Calculated properties

At the SevenNet-l3i5 (machine-learned potential) level, NbNi6Si (space group P-6m2) shows a conventional cell volume of 92.53 Å³ and a number of atoms in the cell of 8. According to MACE-MPA-0 (machine-learned potential), MgCo2Pb (space group P4/mmm) has a unit-cell volume (Z = 1) of 61.41 Å³. At the r2SCAN+SOC level, BaMgCu2Al2 (space group P-3m1) shows a cell volume of 129.7 Å³ and a number of formula units Z of 1. According to rVV10, Bi2Sb4S3Te6 (space group Cm) has a volume of the unit cell of 956.2 Å³ and a number of formula units Z of 2. According to N12, URhSn (space group P-62m) has a unit cell volume of 185.7 Å³, a number of atoms in the cell of 9 and a volume per atom of 20.64 Å³. According to r²SCAN, Ru2MnAl (space group P4/mmm) has a unit-cell volume of 53.00 Å³ and a number of atoms in the cell of 4. According to r2SCAN+rVV10, W2Mo2SeTe7 (space group Cm) has a unit cell volume of 604.4 Å³ and a number of formula units Z of 2. At the PBEsol level, NaCl-type gallium(III) phosphide shows a unit cell volume of 131.7 Å³ and a number of formula units Z of 4. At the PET-OMAD-S (machine-learned potential) level, In3Al2NAs4 (space group R3m) shows a unit-cell volume (hexagonal axes) of 700.4 Å³, a number of formula units Z of 3 and a volume per atom of 23.35 Å³. According to r²SCAN, CaCu5-type LaNi5 (space group P6/mmm) has a unit cell volume (Z = 1) of 83.88 Å³ and a volume per atom of 13.98 Å³. At the PET-OMAD-S (machine-learned potential) level, HfMoC (space group P3m1) shows a unit-cell volume of 41.31 Å³, a number of formula units Z of 1 and a volume per atom of 13.77 Å³. According to r2SCAN+rVV10, potassium hexachlorotechnetate (K2TcCl6) (space group P21/c) has a unit-cell volume (Z = 2) of 459.7 Å³. According to r2SCAN+D3(BJ)-ATM, Sc2O (space group Fddd) has a unit cell volume of 368.3 Å³, a number of formula units Z of 8 and a volume per atom of 15.35 Å³. According to PBEsol, NaLiCa2Tl2Sn2 (space group P-4m2) has a cell volume V of 205.5 Å³, a number of atoms in the cell of 8 and a volume per atom of 25.68 Å³. According to optPBE-vdW, Se2S (space group C2) (remark: doubtful: it relaxed to a cell whose proportions differ from the given one's by over 8%) has a unit cell volume (Z = 2) of 164.5 Å³ and a volume per atom of 27.42 Å³. According to r²SCAN, Mg3HgSe4 (space group P-43m) has a cell volume of 215.9 Å³ and a number of atoms in the cell of 8. According to PBE+D3(BJ), WReS3Te (space group P3m1) has a volume of the unit cell of 114.1 Å³ and a number of atoms in the cell of 6. At the r2SCAN-L level, Cu3AsSeS3 (space group R3m) shows a unit cell volume (hexagonal axes, 24 atoms) of 462.1 Å³. At the r²SCAN level, LiAgCrO4 (space group Cmcm) shows a volume of the unit cell of 343.8 Å³ and a number of atoms in the cell of 28. At the r²SCAN level, CaNbIr2Zn (space group F222) shows a unit cell volume of 381.2 Å³ and a number of atoms in the cell of 20. According to r²SCAN, Mg2MnH7 (space group Pmmn) has a volume of the conventional unit cell (20 atoms) of 144.4 Å³ and a volume per atom of 7.220 Å³. According to PET-OMAD-S (machine-learned potential), La3Pd2Si2N3 (space group I4/mmm) has a unit cell volume of 340.4 Å³ and a number of formula units Z of 2. According to r²SCAN, Ru3Zr2Si (space group P-3m1) has a conventional cell volume (Z = 1) of 94.05 Å³. At the PBEsol level, BaO (space group P42/mnm) shows a unit cell volume (Z = 4) of 210.6 Å³.